First-principles data

Compound, Space group, Case, Theory, Remark, Result
AgCuIn2S4, I-42m, "substitutional N impurity at the S site, Δμ at the growth limit of lowest defect ΔH_f", r2SCAN with HSE06 band edges, further charges may be stable, formation energy for E_F in the middle of the band gap 3.30 eV
AlBN2, Pmc2_1, -, HSE06+BSE, -, binding energy E_bind of the lowest momentum-direct exciton 0.376 eV; optical gap (lowest bright exciton) 5.667 eV; refractive index at 589 nm including excitonic effects 2.202
Y4Cu6MnS10, P-1, -, r2SCAN meta-GGA, -, enthalpy of formation -1.3 eV atom⁻¹
Hg2SeS, I-42d, -, r2SCAN+rVV10, -, reflectivity for light of wavelength 450 nm 32 %; reflectivity for light of wavelength 550 nm 30 %; reflectivity for light of wavelength 633 nm 29 %; reflectivity for light of wavelength 650 nm 28 %
C14H8N2, P2_1/c, -, r2SCAN+rVV10, -, energy above the ground-state hull 253 meV/atom; atomisation energy per atom 5.57 eV atom⁻¹; mass density 1.41 g cm⁻³
non-crystalline Si33.33O66.67, -, "substitutional Ge impurity at the Si site, averaged over sites", HSE06 hybrid DFT, this method missed its lab check; a learned potential made the glass; HSE06 spreads holes too much in silica, "vertical level position in the gap measured from E_V, charge change +1 to 0 1.15 eV; energy separation from the vertical +1 → 0 level up to the conduction band edge 6.35 eV; vertical level position in the gap measured from E_V, charge change -1 to 0 3.98 eV; energy separation from the vertical -1 → 0 level up to the conduction band edge 3.51 eV; vertical level position in the gap measured from E_V, charge change -2 to -1 4.43 eV; energy separation from the vertical -2 → -1 level up to the conduction band edge 3.06 eV"
Pr2ReC2, Pnma, -, r2SCAN meta-GGA, 4f moments left out, magnetization M 0.0 μB per atom
TiV6Mn2, C2/m, -, r2SCAN meta-GGA, -, average Bader volume per Ti atom 10.3 Å^3; average Bader volume per V atom 12.4 Å^3; average Bader volume per Mn atom 15.5 Å^3
Mg3IrPd2Sn3, P-62m, -, r2SCAN meta-GGA, -, bandgap calculated with spin–orbit coupling (SOC) 0.00 eV
MgPtGa, P63/mmc, -, r2SCAN meta-GGA, -, density of states at the Fermi level 0.29 per eV per atom
NaMoSi2O6, P-1, (01-1) slab, r2SCAN meta-GGA, perhaps lowered by a distortion, surface energy per unit area 1.2 J/m2
Ir2Co, C2/m, -, PET-OMat-S (machine-learned potential), -, atomic volume 13 Å3/atom